According to r2SCAN, Bi2FeAlO6 (P4/mmm) has a cell volume V of 108.7 Å³, a number of formula units Z of 1 and a volume per atom of 10.87 Å³. According to r2SCAN, TiTaWCu (F-43m) has a cell volume V of 249.1 Å³ and a number of atoms in the cell of 16. At the r2SCAN level, C2MoTi (#166) shows a cell volume V (hexagonal axes) of 122.0 Å³, a number of formula units Z of 3 and a volume per atom of 10.17 Å³. According to PBE, PtSi4Ti3 (#6) has a cell volume V of 119.4 Å³ and a number of formula units Z of 1. According to HSE06, CaBi2O6 (P-31m) has a cell volume V of 132.8 Å³ and a number of atoms in the cell of 9. According to PBE, Sb2Se5Sn2 (#8) has a cell volume V of 529.2 Å³, a number of formula units Z of 2 and a volume per atom of 29.40 Å³. According to r2SCAN, MoSi6Ti2 (#70) has a cell volume V (Z = 8) of 986.4 Å³. According to r2SCAN+rVV10, BaTi3Bi5 (P6/mmm) has a cell volume V (9 atoms) of 256.3 Å³ and a volume per atom of 28.48 Å³. At the HSE06 level, MoO7SZn2 (#4) shows a cell volume V (22 atoms) of 351.6 Å³. According to r2SCAN, Co4FeHf5 (#123) has a cell volume V (10 atoms) of 158.4 Å³. According to LDA, Cu2S2Se2SnZn (#42) has a cell volume V of 654.4 Å³ and a number of formula units Z of 4. At the r2SCAN level, beryllium telluride (BeTe) (#136) shows a cell volume V of 190.6 Å³ and a number of atoms in the cell of 8. According to r2SCANh, HgPt35S36 (#47) has a cell volume V of 1350 Å³ and a number of atoms in the cell of 72. According to PBEsol, Cu2HfPt2Zr7 (#8) has a cell volume V of 457.0 Å³ and a number of formula units Z of 2. At the r2SCAN+rVV10 level, RbCuCl3 (Pbcn) shows a cell volume V of 493.4 Å³ and a number of formula units Z of 4. According to r2SCAN+rVV10, NiSn (P6/mmm) has a cell volume V (Z = 3) of 101.1 Å³.